DFT results

When P migration by the interstitial mechanism in HfSiO4 (zircon-type, charge -1) is calculated with RPA+ on r2SCAN's orbitals (remark: this method missed its lab check), the migration barrier (along [0 0 1]) is 0.95 eV.

We ran r2SCAN+rVV10 with HSE06 band edges on a P-3m1 ZrTe2(0001) contact to R-3c Al2O3(0001) (remark: this method failed a lab check: a barrier's change between two metals on one substrate) and found that its electron barrier is 6.23 eV and its hole barrier is 1.96 eV.

When AuCdGe2La (I-4m2) is calculated with GGA-PBEsol, the lowest optical phonon at the zone centre (negative if imaginary) is 24.16 cm⁻¹.

When La10O3Sn4 (I4/mmm) is calculated with r2SCAN meta-GGA, the permittivity at 633 nm (ε2) is 15.

We ran r2SCAN+rVV10 on AlCuGeTe4 (I-4) (at a temperature of 600 K) and found that its median free path (heat carriers) is 39 nm, its median speed (heat carriers) is 1.8 km/s and its median lifetime (heat carriers) is 20 ps.

We ran DFT-LDA on ordered In0.5Al0.5As (P3m1) and found that its energy of formation is -0.3 eV/atom.

When PdV (Pmma) (+0.75% [100] uniaxial strain) is calculated with optPBE-vdW, the lowest optical phonon at the zone centre (negative if imaginary) is 47.30 cm⁻¹.

When perovskite calcium ferrate(IV) (Pnma) is calculated with r2SCAN+U, the energy of formation is -2.2 eV/atom.